{"compound": "Co3PdNi2", "space_group": "P4/mmm", "system": "(110) surface, 7.1 Å film", "method": "HISS", "calculated bandgap energy [eV]": 0.00}
{"compound": "Ca₆Bi₂AsP", "space_group": "P2₁/c", "method": "r2SCAN+rVV10", "effective electron mass in the b direction [m0]": 0.20, "electron effective mass along a [m0]": 0.26, "effective electron mass along c* [m0]": 0.35}
{"compound": "K2NiH4", "space_group": "I4/mmm", "method": "PBEsol", "lowest zone-centre optic mode frequency (negative when imaginary) [cm^-1]": 106.1}
{"compound": "LiYTeS", "space_group": "P3m1", "method": "HSE06", "calculated bandgap energy [eV]": 1.61}
{"compound": "Ti₄RhCo", "space_group": "P4/mmm", "method": "PBEsol", "DOS within ~0.2 eV of EF [states/eV per atom]": 0.675, "spin polarization P close to the Fermi level [%]": 2.72, "Voigt–Reuss–Hill shear modulus [GPa]": 79.49, "aggregate Young's modulus Y (VRH) [GPa]": 206.0, "C11 [GPa]": 283.8, "C12 [GPa]": 111.8}
{"compound": "LiInSiF₆", "space_group": "P312", "method": "r²SCAN", "ΔHf [eV atom⁻¹]": -3.05}
{"compound": "Ca₆Pd₂Sn", "space_group": "Immm", "method": "r²SCAN", "number of electrons per f.u. not assigned to any atom": 0.85}
{"compound": "SnSiF6", "space_group": "R-3", "method": "r2SCAN+rVV10", "density ρ [g/cm^3]": 4.19, "energy relative to competing phases [meV per atom]": 37, "atomisation energy per atom [eV atom⁻¹]": 4.75}
{"compound": "NbVMo₂B₄", "space_group": "Amm2", "method": "r2SCAN+SOC", "remark": "doubtful: it includes the strain energy of another functional's geometry", "ΔHf [eV atom⁻¹]": -0.70}
{"compound": "Ba₂Cd₂P₂O", "space_group": "I4/mmm", "system": "in the unit cell of Ba₂Sr₂P₂O", "method": "PBEsol", "lowest zone-centre optic mode frequency (negative when imaginary) [cm^-1]": -60.99}
{"compound": "TbLuCu₂O₂Se₂", "space_group": "P4mm", "method": "r²SCAN", "remark": "4f levels left out", "calculated bandgap energy [eV]": 1.61}
{"compound": "Ba₂Pt₃AuZn₄", "space_group": "P4̄m2", "method": "r²SCAN", "electronic DOS at the Fermi energy [per eV per atom]": 0.32}
{"compound": "LiBaCuAs₂", "space_group": "I4̄m2", "method": "r²SCAN", "V/N [A^3/atom]": 20.6}
{"compound": "tetragonal FePt(001) grown on cubic CaS(100)", "method": "r2SCAN+rVV10", "remark": "this method failed a lab check: work of separation", "interface separation energy [J/m²]": 1.22}
{"compound": "ZrNbAg₂Ge₄", "space_group": "P4mm", "method": "r²SCAN", "intensity reflection coefficient at 450 nm [%]": 54, "intensity reflection coefficient at 550 nm [%]": 59, "intensity reflection coefficient at 633 nm [%]": 59, "intensity reflection coefficient at 650 nm [%]": 60}
{"compound": "barium metatantalate (BaTa₂O₆)", "space_group": "P3̄1m", "system": "Ta-site Fe, growth conditions most conducive to defect formation", "method": "r2SCAN with HSE06 band edges", "E_form at the VBM (q = 0) [eV]": 1.41, "E_form at the VBM (q = -1) [eV]": 3.81, "E_form at the VBM (q = -2) [eV]": 6.70, "E_form at the VBM (q = -3) [eV]": 11.98}